DFT results

Q: What does r2SCAN+rVV10 give for Cl8 Cs1 Pu1 Sr2 (Pmmm)?
A: The energy above hull is 70 meV/atom, the cohesive energy is 4.21 eV/atom, the density is 3.90 g/cm³ and the formation energy with spin-orbit coupling is -2.628 eV/atom.

Task: estimate the r2SCAN+rVV10 result for As2 Cs2 K1 Sc1 (Ibam).
Answer: energy above hull 0.0 meV/atom, cohesive energy 3.05 eV/atom and density 3.86 g/cm³

Task: estimate the r2SCAN+rVV10 result for C16H10O5 (Pc).
Answer: energy above hull 245 meV/atom, cohesive energy 5.46 eV/atom and density 1.57 g/cm³

Task: estimate the r2SCAN+rVV10 result for Ga2 Mg1 Te4 (I-4).
Answer: energy above hull 0.0 meV/atom, cohesive energy 3.13 eV/atom, density 5.01 g/cm³ and formation energy with spin-orbit coupling -0.565 eV/atom

Task: estimate the DFT-r2SCAN result for RbSrGaF6 (P312).
Answer: energy above hull 72 meV/atom, cohesive energy 4.54 eV/atom and density 3.46 g/cm³

Q: What does DFT-r2SCAN give for Ag2CuF4 (C2/m)?
A: The energy above hull is 35 meV/atom, the cohesive energy is 3.31 eV/atom and the density is 6.55 g/cm³.

Q: What does r2SCAN+rVV10 give for C34H32N4O8Zn2 (P-1)?
A: The energy above hull is 169 meV/atom, the cohesive energy is 5.04 eV/atom and the density is 1.71 g/cm³.

Q: What does r2SCAN+rVV10 give for Ag2 Br4 Pd1 (Cmce)?
A: The energy above hull is 15 meV/atom, the cohesive energy is 2.79 eV/atom and the density is 5.89 g/cm³.

Q: What does DFT-r2SCAN give for Al2 Ca1 O8 Si2 (P-3c1)?
A: The energy above hull is 1 meV/atom, the cohesive energy is 6.43 eV/atom and the density is 2.77 g/cm³.
Measurements on Al2 Ca1 O8 Si2 (anorthite, P-1) find a density of 2.76 g/cm³ (specific gravity).

Task: estimate the r2SCAN+rVV10 result for Cl3 Nd1 Y1 (C2/m) (remark: 4f levels left out).
Answer: energy above hull 3 meV/atom and density 4.18 g/cm³

Q: What does r2SCAN+rVV10 give for C16H12N2 (P2_1/c)?
A: The energy above hull is 139 meV/atom, the cohesive energy is 5.39 eV/atom and the density is 1.48 g/cm³.

Task: estimate the r2SCAN+rVV10 result for Cs2Sr2BiSb (P4mm).
Answer: energy above hull 0.0 meV/atom, cohesive energy 2.75 eV/atom, density 4.44 g/cm³ and formation energy with spin-orbit coupling -0.948 eV/atom

Q: What does r2SCAN+U+rVV10 give for KTlMnCl4 (P21/m)?
A: The energy above hull is 59 meV/atom, the density is 3.60 g/cm³ and the formation energy with spin-orbit coupling is -1.616 eV/atom.

Q: What does DFT-r2SCAN give for BaCa2Y (P4/mmm)?
A: The energy above hull is 115 meV/atom, the cohesive energy is 2.47 eV/atom and the density is 2.85 g/cm³.

Q: What does DFT-r2SCAN give for K2RuTe3O12 (R-3m)?
A: The energy above hull is 0.0 meV/atom, the cohesive energy is 4.02 eV/atom, the density is 4.87 g/cm³ and the formation energy with spin-orbit coupling is -1.296 eV/atom.

Task: estimate the r2SCAN+U result for CsTl2UBr6 (P21/c).
Answer: energy above hull 30 meV/atom and density 5.08 g/cm³

Task: estimate the r2SCAN+rVV10 result for Br6 In1 Na1 Rb2 (I4/m).
Answer: energy above hull 6 meV/atom, cohesive energy 3.02 eV/atom and density 4.04 g/cm³

Task: estimate the r2SCAN+U+rVV10 result for Cl5 Fe1 I1 (C2/c).
Answer: energy above hull 154 meV/atom, density 2.84 g/cm³ and formation energy with spin-orbit coupling -0.561 eV/atom

Q: What does r2SCAN+rVV10 give for Ba1 Sr1 Zn1 (P4/nmm)?
A: The energy above hull is 6 meV/atom, the cohesive energy is 2.08 eV/atom and the density is 4.08 g/cm³.

Q: What does DFT-r2SCAN give for As1 Nb1 O5 (Pnma)?
A: The energy above hull is 10 meV/atom, the cohesive energy is 5.46 eV/atom and the density is 3.72 g/cm³.

Task: estimate the DFT-r2SCAN result for Al2 C1 S1 (I-42d).
Answer: energy above hull 0.0 meV/atom, cohesive energy 5.16 eV/atom and density 2.67 g/cm³

Q: What does DFT-r2SCAN give for NaHgPO4 (Cmcm)?
A: The energy above hull is 0.0 meV/atom, the cohesive energy is 4.22 eV/atom, the density is 5.95 g/cm³ and the formation energy with spin-orbit coupling is -1.891 eV/atom.

Task: estimate the DFT-r2SCAN result for Ca2VN3 (Cmc21).
Answer: energy above hull 50 meV/atom, cohesive energy 5.23 eV/atom and density 3.19 g/cm³

Q: What does DFT-r2SCAN give for Cu1 Hf1 In1 Se3 (Cmcm)?
A: The energy above hull is 74 meV/atom, the cohesive energy is 4.30 eV/atom, the density is 7.05 g/cm³ and the formation energy with spin-orbit coupling is -0.926 eV/atom.

Task: estimate the DFT-r2SCAN result for Zn7O2(AsO6)(AsO4) (Imma).
Answer: energy above hull 0.0 meV/atom, cohesive energy 3.96 eV/atom and density 5.93 g/cm³

Q: What does DFT-r2SCAN give for NaScNb(PO4)3 (R3c)?
A: The energy above hull is 7 meV/atom, the cohesive energy is 5.87 eV/atom and the density is 3.02 g/cm³.

Q: What does r2SCAN+U give for O3 Sr1 V1 (P4/mbm)?
A: The energy above hull is 0.0 meV/atom and the density is 5.39 g/cm³.

Task: estimate the r2SCAN+rVV10 result for C7H8Cl3N4ORe (P-1).
Answer: energy above hull 279 meV/atom, cohesive energy 4.68 eV/atom, density 2.68 g/cm³ and formation energy with spin-orbit coupling -0.239 eV/atom

Q: What does r2SCAN+rVV10 give for Ca1 Sc2 Te4 (Imma)?
A: The energy above hull is 27 meV/atom, the cohesive energy is 4.50 eV/atom, the density is 4.91 g/cm³ and the formation energy with spin-orbit coupling is -1.544 eV/atom.

Q: What does DFT-r2SCAN give for dolomite-type BaTi(BO3)2?
A: The energy above hull is 0.0 meV/atom, the cohesive energy is 6.67 eV/atom and the density is 4.18 g/cm³.

Q: What does DFT-r2SCAN give for Ac1 O4 V1 (I4_1/amd)?
A: The energy above hull is 0.0 meV/atom, the cohesive energy is 6.55 eV/atom, the density is 5.79 g/cm³ and the formation energy with spin-orbit coupling is -3.289 eV/atom.

Q: What does r2SCAN+rVV10 give for Tl2MnZr2S6 (C2/m)?
A: The energy above hull is 2 meV/atom, the cohesive energy is 4.84 eV/atom, the density is 5.19 g/cm³ and the formation energy with spin-orbit coupling is -1.302 eV/atom.